Simulation summary

| Formula | Space group | System | experiment | Functional | Compression modulus [GPa] |
|---|---|---|---|---|---|
| Co2PdAl3 | P4/mmm, no. 123 | - | - | r2SCAN meta-GGA | 174 |
| gallium mononitride | Fm-3c, no. 226 | - | GaN (hexagonal, P63mc): bulk modulus 210 GPa (Voigt average of measured single-crystal stiffnesses) | r2SCAN meta-GGA | 123 |
| ZnCd5SeSTe4 | P3m1, no. 156 | 1 + 1 superlattice | - | PET-OMat-S+D3(BJ) (machine-learned potential) | 44 |
| Zr2VAl3 | R-3m | - | - | r2SCAN meta-GGA | 119 |